Ir3Ge7-type Mo3Sb7 was studied in r2SCAN, where its energy width of the hyperbolic regime equals 0.00 eV, its C* equals 2, its CIELAB lightness equals 77.9, its a* value equals 1, its CIE b* equals -2 and its minimum ħω_p over polarizations equals 2.32 eV. Pd5Ag2Sn (I4/mmm) was studied in r2SCAN, where its energy width of the hyperbolic regime equals 0.00 eV, its C* equals 4.8, its CIELAB lightness equals 83, its a* value equals 0.00, its CIE b* equals 5 and its minimum ħω_p over polarizations equals 3.30 eV. Within r2SCAN, Rb2K4O (P21/m) is found to have an energy width of the hyperbolic regime of 0.00 eV, a C* of 22, a CIELAB lightness of 73, an a* value of 1, a CIE b* of 22 and a minimum ħω_p over polarizations of 2.38 eV. Ba3 O1 (R-3, no. 148) was studied in r2SCAN, where its energy width of the hyperbolic regime equals 0.00 eV, its C* equals 11, its CIELAB lightness equals 61, its a* value equals 0.00, its CIE b* equals 11 and its minimum ħω_p over polarizations equals 1.51 eV. Within r²SCAN+rVV10, Cu2 In3 Y3 (P-62m, no. 189) is found to have an energy width of the hyperbolic regime of 0.00 eV, a C* of 8, a CIELAB lightness of 76, an a* value of 6, a CIE b* of 4 and a minimum ħω_p over polarizations of 3.20 eV.